DFT results

CaMgIr4 in F-43m | r2SCAN | saturation magnetic polarisation J$_{s}$: 0.10 T | degree of spin polarisation at the Fermi energy: -3 %
YCd2 in P6/mmm | r2SCAN | saturation magnetic polarisation J$_{s}$: 0.035 T | degree of spin polarisation at the Fermi energy: 25 %
monoclinic Np$_{2}$O$_{2}$Br$_{5}$ in C2/m, no. 12 | r2SCAN+U | saturation magnetic polarisation J$_{s}$: 0.22 T | degree of spin polarisation at the Fermi energy: 100 %
monoclinic NiIr$_{3}$ in C2/m, no. 12 | r2SCAN | saturation magnetic polarisation J$_{s}$: 0.22 T | degree of spin polarisation at the Fermi energy: -25 %
tetragonal Sc$_{3}$MgCo$_{2}$ in P4/mmm, no. 123 | r2SCAN | saturation magnetic polarisation J$_{s}$: 0.11 T | degree of spin polarisation at the Fermi energy: 86 %
Rb2PuBr6 in P4/mnc | r2SCAN+rVV10 | saturation magnetic polarisation J$_{s}$: 0.15 T
YMn4Am3O12 in Pm | r2SCAN+U | saturation magnetic polarisation J$_{s}$: 0.098 T | degree of spin polarisation at the Fermi energy: 14 %
tetragonal Fe$_{15}$ZnAl$_{4}$ in P4/mmm, no. 123 | r2SCAN | saturation magnetic polarisation J$_{s}$: 1.77 T | degree of spin polarisation at the Fermi energy: -53 %